iron aluminum germanide Fe2AlGe (P4/mmm) / PBEsol+SOC / calculated band gap 0.00 eV
zinc lead fluoride ZnPbF6 (R-3), (11-20) facet, 13.1 Å thick layer / DFT (PBEsol) / surface ionization energy 9.25 eV
zirconium molybdenum indium carbide Zr4Mo2In3C3 (C2/c) / r2SCAN meta-GGA / field gradient Vzz (Mo) 3.27 ×10²¹ V/m² / field gradient's asymmetry (Mo) 0.78 / quadrupole coupling size (Mo) 1.74 MHz / highest NQR line (Mo) 0.477 MHz
SrRh2(P2O7)2 (P-1), hole transport / r²SCAN with spin–orbit coupling / highest power factor over relaxation time (300 K) 8.6 ×10¹⁰ W/(m K² s) / highest power factor over relaxation time (600 K) 10 ×10¹⁰ W/(m K² s) / highest power factor over relaxation time (900 K) 11 ×10¹⁰ W/(m K² s)
La-Al compound La13Al2 (P-1) / r2SCAN meta-GGA / volume 34.5 Å³ per atom
niobium titanium oxide NbTi5O12 (C2/m), neutral O monovacancy (site 1 of 5), 36-atom supercell, referenced to the pure elements / HSE06 hybrid DFT (remark: doubtful: it includes the strain energy of another functional's geometry) / defect formation energy 5.08 eV
TiW3 (P4/mmm) / r2SCAN meta-GGA / highest phonon energy 38 meV
niobium tungsten rhenium sulfide Nb2WReS8 (Amm2) / rVV10 / energy of formation -0.97 eV per atom
ordered BaZn2Al0.5Ga0.5Ge (Amm2) / DFT (PBEsol) / energy of formation -0.37 eV per atom
SrY2O4 (Fd-3m), Sr on Y's site / r²SCAN with HSE06 band edges (remark: further charges may be stable) / transition level above valence band (0/-1) 0.91 eV / transition level below conduction band (0/-1) 4.37 eV
tantalum niobium silver sulfide TaNbAgS4 (P3m1) / HSE03+SOC / density of states within about 0.2 eV of the Fermi level 0.332 states/eV per atom
Ga5InN6 (P3m1) / PET-OMAD-S (machine-learned potential) / energy of formation -0.47 eV per atom
TbN (100) on an AlInN2 (100) [wurtzite (11-20)] substrate / r²SCAN+rVV10 / work of separation 1.37 J/m² / shortest distance across 2.26 Å / interface dipole -0.769 eV
Zn-Al compound Zn3Al5 (P-1) / r2SCAN meta-GGA / nearest neighbours (Zn–Zn) 2.59 Å / nearest neighbours (Zn–Al) 2.60 Å
Nb4Fe2N (Fd-3m) / r2SCAN meta-GGA / site moments (Fe) 2.53 μB
Li-Mg-Cu-Ga compound LiMgCuGa (F-43m) / r2SCAN meta-GGA / shear modulus 46 GPa / Young's modulus 113 GPa
MnH2S2 (C2/m) / r²SCAN+rVV10 / field gradient Vzz (Mn) -0.56 ×10²¹ V/m² / field gradient's asymmetry (Mn) 0.91 / quadrupole coupling size (Mn) 4.45 MHz / highest NQR line (Mn) 1.19 MHz / field gradient Vzz (H) 3.23 ×10²¹ V/m² / field gradient's asymmetry (H) 0.00
FrCeCdTe3 (Cmcm) / r²SCAN+rVV10 / electron mass (along a) 11 m_e / electron mass (along c) 19 m_e
lithium silver copper fluoride Li3Ag3CuF8 (C2/m) / r2SCAN meta-GGA / energy above hull 42 meV/atom / cohesive energy 3.68 eV/atom / density 5.24 g/cm³
karrooite (MgTi2O5), T = 300 K / r2SCAN meta-GGA / median free path (heat carriers) 64 nm / median speed (heat carriers) 4.3 km/s / median lifetime (heat carriers) 11 ps
6H-SiC (P63mc), Rh on Si's site / the study of a defect (r²SCAN, against HSE06's band edges) / defect's formation energy in mid-gap, under the growth that favours it 4.61 eV
Zr3TiS8 (R-3m), electrons / r²SCAN with spin–orbit coupling (remark: The undoped crystal's own electrons and holes change the coefficient by 10 μV/K or more up to 10¹⁸ per cm³ at 600 K and up to 10¹⁹ at 900 K, and the second set's often at heavier doping and lower temperature too. Those values hang on the gap, and on giving electrons and holes the same relaxation time. r2SCAN usually makes a gap too narrow. HSE06 gives these bands a gap of 1.28 eV) / highest power factor over relaxation time (300 K) 13 ×10¹⁰ W/(m K² s) / highest power factor over relaxation time (600 K) 39 ×10¹⁰ W/(m K² s) / highest power factor over relaxation time (900 K) 60 ×10¹⁰ W/(m K² s)
Co-Pt compound Co3Pt (I4/mmm) / r2SCAN meta-GGA / reflectance (450 nm) 63 % / reflectance (550 nm) 64 % / reflectance (633 nm) 65 % / reflectance (650 nm) 65 %
lanthanum aluminum chromium sulfide La2AlCrS6 (P2_1/c) / r2SCAN meta-GGA / volume 20.6 Å³ per atom